Computed values

BaTeS2 in Imm2 / r2SCAN+rVV10 / sulfur electric field gradient (V<sub>zz</sub>) 23.8 ×10²¹ V/m² / asymmetry parameter of the electric field gradient at S 0.13 / S quadrupolar coupling magnitude 40.0 MHz / maximum sulfur nuclear quadrupole resonance (NQR) frequency 20.0 MHz
GeVO4 in I41md / r2SCAN+U / germanium electric field gradient (V<sub>zz</sub>) -2.18 ×10²¹ V/m² / asymmetry parameter of the electric field gradient at Ge 0.55 / Ge quadrupolar coupling magnitude 10.3 MHz / maximum germanium nuclear quadrupole resonance (NQR) frequency 1.68 MHz / vanadium electric field gradient (V<sub>zz</sub>) 5.37 ×10²¹ V/m² / asymmetry parameter of the electric field gradient at V 0.41
SnGe<sub>2</sub>Se<sub>6</sub> in C2/c / r2SCAN+rVV10 / tin electric field gradient (V<sub>zz</sub>) -4.17 ×10²¹ V/m² / asymmetry parameter of the electric field gradient at Sn 0.57 / germanium electric field gradient (V<sub>zz</sub>) -2.69 ×10²¹ V/m² / asymmetry parameter of the electric field gradient at Ge 0.91 / Ge quadrupolar coupling magnitude 12.8 MHz / maximum germanium nuclear quadrupole resonance (NQR) frequency 1.98 MHz
Zn2SiO5 in Imm2 / DFT-r2SCAN / zinc electric field gradient (V<sub>zz</sub>) -2.46 ×10²¹ V/m² / asymmetry parameter of the electric field gradient at Zn 0.67 / Zn quadrupolar coupling magnitude 7.27 MHz / maximum zinc nuclear quadrupole resonance (NQR) frequency 2.03 MHz / silicon electric field gradient (V<sub>zz</sub>) 1.41 ×10²¹ V/m² / asymmetry parameter of the electric field gradient at Si 0.17
SrIrZnGa in R3m / DFT-r2SCAN / strontium electric field gradient (V<sub>zz</sub>) -8.81 ×10²¹ V/m² / asymmetry parameter of the electric field gradient at Sr 0.00 / Sr quadrupolar coupling magnitude 65.0 MHz / maximum strontium nuclear quadrupole resonance (NQR) frequency 10.8 MHz / zinc electric field gradient (V<sub>zz</sub>) 9.91 ×10²¹ V/m² / asymmetry parameter of the electric field gradient at Zn 0.00
Sr<sub>2</sub>LaSe<sub>3</sub> in P-3m1 / r2SCAN+rVV10 / strontium electric field gradient (V<sub>zz</sub>) -0.42 ×10²¹ V/m² / asymmetry parameter of the electric field gradient at Sr 0.00 / Sr quadrupolar coupling magnitude 3.13 MHz / maximum strontium nuclear quadrupole resonance (NQR) frequency 0.522 MHz / lanthanum electric field gradient (V<sub>zz</sub>) -0.03 ×10²¹ V/m²
BaYbCo<sub>4</sub>O<sub>7</sub> in Pna2<sub>1</sub> / r2SCAN+U / barium electric field gradient (V<sub>zz</sub>) 3.00 ×10²¹ V/m² / asymmetry parameter of the electric field gradient at Ba 0.41 / Ba quadrupolar coupling magnitude 17.1 MHz / maximum barium nuclear quadrupole resonance (NQR) frequency 8.80 MHz
Ti<sub>4</sub>GaC<sub>2</sub>Sb in P-6m2 / DFT-r2SCAN / antimony electric field gradient (V<sub>zz</sub>) -26.7 ×10²¹ V/m² / asymmetry parameter of the electric field gradient at Sb 0.00 / Sb quadrupolar coupling magnitude 350 MHz / maximum antimony nuclear quadrupole resonance (NQR) frequency 105 MHz
Ba<sub>3</sub>Ag<sub>2</sub>Zn<sub>9</sub> in Immm / DFT-r2SCAN / silver electric field gradient (V<sub>zz</sub>) 11.0 ×10²¹ V/m² / asymmetry parameter of the electric field gradient at Ag 0.23
ZnSnAsP in R3m / DFT-r2SCAN / arsenic electric field gradient (V<sub>zz</sub>) -7.67 ×10²¹ V/m² / asymmetry parameter of the electric field gradient at As 0.00 / As quadrupolar coupling magnitude 57.7 MHz / maximum arsenic nuclear quadrupole resonance (NQR) frequency 28.9 MHz / phosphorus electric field gradient (V<sub>zz</sub>) 8.30 ×10²¹ V/m² / asymmetry parameter of the electric field gradient at P 0.00
MoMnFe<sub>4</sub> in F-43m / DFT-r2SCAN / molybdenum electric field gradient (V<sub>zz</sub>) 0.00 ×10²¹ V/m² / manganese electric field gradient (V<sub>zz</sub>) 0.00 ×10²¹ V/m² / iron electric field gradient (V<sub>zz</sub>) -6.83 ×10²¹ V/m² / asymmetry parameter of the electric field gradient at Fe 0.00
C<sub>32</sub>H<sub>24</sub>N<sub>2</sub>O<sub>2</sub> in C2 / r2SCAN+rVV10 / oxygen electric field gradient (V<sub>zz</sub>) -17.4 ×10²¹ V/m² / asymmetry parameter of the electric field gradient at O 0.19 / O quadrupolar coupling magnitude 10.8 MHz / maximum oxygen nuclear quadrupole resonance (NQR) frequency 3.21 MHz / nitrogen electric field gradient (V<sub>zz</sub>) -7.13 ×10²¹ V/m² / asymmetry parameter of the electric field gradient at N 0.08
Ca2CeCl8 in C2/m / r2SCAN+rVV10 / calcium electric field gradient (V<sub>zz</sub>) -1.75 ×10²¹ V/m² / asymmetry parameter of the electric field gradient at Ca 0.88 / Ca quadrupolar coupling magnitude 1.73 MHz / maximum calcium nuclear quadrupole resonance (NQR) frequency 0.340 MHz / cerium electric field gradient (V<sub>zz</sub>) 8.14 ×10²¹ V/m² / asymmetry parameter of the electric field gradient at Ce 0.96
Sc<sub>2</sub>ZrAl<sub>6</sub> in P6/mmm / DFT-r2SCAN / scandium electric field gradient (V<sub>zz</sub>) -3.27 ×10²¹ V/m² / asymmetry parameter of the electric field gradient at Sc 0.00 / Sc quadrupolar coupling magnitude 17.4 MHz / maximum scandium nuclear quadrupole resonance (NQR) frequency 3.73 MHz / zirconium electric field gradient (V<sub>zz</sub>) -9.22 ×10²¹ V/m² / asymmetry parameter of the electric field gradient at Zr 0.00
La<sub>2</sub>Mg<sub>6</sub>In<sub>3</sub> in P-62m / DFT-r2SCAN / lanthanum electric field gradient (V<sub>zz</sub>) -3.69 ×10²¹ V/m² / asymmetry parameter of the electric field gradient at La 0.00 / La quadrupolar coupling magnitude 18.4 MHz / maximum lanthanum nuclear quadrupole resonance (NQR) frequency 3.93 MHz / indium electric field gradient (V<sub>zz</sub>) -6.99 ×10²¹ V/m² / asymmetry parameter of the electric field gradient at In 0.34
TiV<sub>2</sub>Fe<sub>3</sub> in P4/mmm / DFT-r2SCAN / titanium electric field gradient (V<sub>zz</sub>) -0.12 ×10²¹ V/m² / asymmetry parameter of the electric field gradient at Ti 0.00 / Ti quadrupolar coupling magnitude 0.736 MHz / maximum titanium nuclear quadrupole resonance (NQR) frequency 0.158 MHz / vanadium electric field gradient (V<sub>zz</sub>) -0.10 ×10²¹ V/m² / asymmetry parameter of the electric field gradient at V 0.00
La2Cu2Zn in Cmmm / DFT-r2SCAN / lanthanum electric field gradient (V<sub>zz</sub>) 4.12 ×10²¹ V/m² / asymmetry parameter of the electric field gradient at La 0.35 / La quadrupolar coupling magnitude 20.5 MHz / maximum lanthanum nuclear quadrupole resonance (NQR) frequency 4.34 MHz / copper electric field gradient (V<sub>zz</sub>) 5.51 ×10²¹ V/m² / asymmetry parameter of the electric field gradient at Cu 0.40
Cs2In7Bi in P-4m2 / DFT-r2SCAN / cesium electric field gradient (V<sub>zz</sub>) -2.00 ×10²¹ V/m² / asymmetry parameter of the electric field gradient at Cs 0.77 / Cs quadrupolar coupling magnitude 0.166 MHz / maximum cesium nuclear quadrupole resonance (NQR) frequency 0.033 MHz / bismuth electric field gradient (V<sub>zz</sub>) -48.0 ×10²¹ V/m² / asymmetry parameter of the electric field gradient at Bi 0.00
Co<sub>8</sub>N in Fm-3m / DFT-r2SCAN / nitrogen electric field gradient (V<sub>zz</sub>) 0.00 ×10²¹ V/m²
Sc3GaO6 in Cmc21 / DFT-r2SCAN / gallium electric field gradient (V<sub>zz</sub>) -6.06 ×10²¹ V/m² / asymmetry parameter of the electric field gradient at Ga 0.24 / Ga quadrupolar coupling magnitude 25.0 MHz / maximum gallium nuclear quadrupole resonance (NQR) frequency 12.6 MHz
BaAu<sub>2</sub>Bi<sub>2</sub> in P2<sub>1</sub>/m / r2SCAN+rVV10 / barium electric field gradient (V<sub>zz</sub>) -1.77 ×10²¹ V/m² / asymmetry parameter of the electric field gradient at Ba 0.83 / Ba quadrupolar coupling magnitude 10.1 MHz / maximum barium nuclear quadrupole resonance (NQR) frequency 5.60 MHz
TiV<sub>5</sub>C<sub>3</sub> in C2/m / DFT-r2SCAN / titanium electric field gradient (V<sub>zz</sub>) 7.80 ×10²¹ V/m² / asymmetry parameter of the electric field gradient at Ti 0.89 / Ti quadrupolar coupling magnitude 46.6 MHz / maximum titanium nuclear quadrupole resonance (NQR) frequency 9.14 MHz
ZrNi<sub>2</sub>Al<sub>3</sub> in P6/mmm / DFT-r2SCAN / zirconium electric field gradient (V<sub>zz</sub>) 6.33 ×10²¹ V/m² / asymmetry parameter of the electric field gradient at Zr 0.00 / Zr quadrupolar coupling magnitude 26.9 MHz / maximum zirconium nuclear quadrupole resonance (NQR) frequency 8.08 MHz / nickel electric field gradient (V<sub>zz</sub>) -1.34 ×10²¹ V/m² / asymmetry parameter of the electric field gradient at Ni 0.00
Ba2GeS4 in Pnma / r2SCAN+rVV10 / germanium electric field gradient (V<sub>zz</sub>) 1.72 ×10²¹ V/m² / asymmetry parameter of the electric field gradient at Ge 0.17 / Ge quadrupolar coupling magnitude 8.16 MHz / maximum germanium nuclear quadrupole resonance (NQR) frequency 1.36 MHz
CaY<sub>2</sub>ScAs<sub>4</sub> in P2/m / DFT-r2SCAN / calcium electric field gradient (V<sub>zz</sub>) -0.05 ×10²¹ V/m² / asymmetry parameter of the electric field gradient at Ca 0.37 / Ca quadrupolar coupling magnitude 0.051 MHz / maximum calcium nuclear quadrupole resonance (NQR) frequency 0.011 MHz / scandium electric field gradient (V<sub>zz</sub>) -0.29 ×10²¹ V/m² / asymmetry parameter of the electric field gradient at Sc 0.03
RaAl<sub>2</sub>(CO<sub>3</sub>)<sub>2</sub>(OH)<sub>4</sub>·3H<sub>2</sub>O in P-1 / r2SCAN+rVV10 / radium electric field gradient (V<sub>zz</sub>) 9.70 ×10²¹ V/m² / asymmetry parameter of the electric field gradient at Ra 0.97
CsTlWS<sub>4</sub> in P2<sub>1</sub>/m / r2SCAN+rVV10 / cesium electric field gradient (V<sub>zz</sub>) 2.01 ×10²¹ V/m² / asymmetry parameter of the electric field gradient at Cs 0.19 / Cs quadrupolar coupling magnitude 0.167 MHz / maximum cesium nuclear quadrupole resonance (NQR) frequency 0.036 MHz / thallium electric field gradient (V<sub>zz</sub>) 12.5 ×10²¹ V/m² / asymmetry parameter of the electric field gradient at Tl 0.45
Ni<sub>2</sub>RuRh<sub>5</sub> in I4/mmm / DFT-r2SCAN / nickel electric field gradient (V<sub>zz</sub>) 0.40 ×10²¹ V/m² / asymmetry parameter of the electric field gradient at Ni 0.32 / Ni quadrupolar coupling magnitude 1.58 MHz / maximum nickel nuclear quadrupole resonance (NQR) frequency 0.805 MHz / ruthenium electric field gradient (V<sub>zz</sub>) 0.63 ×10²¹ V/m² / asymmetry parameter of the electric field gradient at Ru 0.00
Sc<sub>3</sub>RuSi<sub>3</sub> in C2/m / DFT-r2SCAN / ruthenium electric field gradient (V<sub>zz</sub>) -3.17 ×10²¹ V/m² / asymmetry parameter of the electric field gradient at Ru 0.69 / Ru quadrupolar coupling magnitude 35.2 MHz / maximum ruthenium nuclear quadrupole resonance (NQR) frequency 9.81 MHz
BaLa8Co4 in I4/m / DFT-r2SCAN / barium electric field gradient (V<sub>zz</sub>) 1.75 ×10²¹ V/m² / asymmetry parameter of the electric field gradient at Ba 0.00 / Ba quadrupolar coupling magnitude 9.98 MHz / maximum barium nuclear quadrupole resonance (NQR) frequency 4.99 MHz / cobalt electric field gradient (V<sub>zz</sub>) 3.25 ×10²¹ V/m² / asymmetry parameter of the electric field gradient at Co 0.09
NH4CH2O2N in Ibam / r2SCAN+rVV10 / carbon electric field gradient (V<sub>zz</sub>) 3.07 ×10²¹ V/m² / asymmetry parameter of the electric field gradient at C 0.09
NbRu<sub>5</sub>Si<sub>4</sub> in P4/mmm / DFT-r2SCAN / niobium electric field gradient (V<sub>zz</sub>) 3.19 ×10²¹ V/m² / asymmetry parameter of the electric field gradient at Nb 0.00 / Nb quadrupolar coupling magnitude 24.6 MHz / maximum niobium nuclear quadrupole resonance (NQR) frequency 4.11 MHz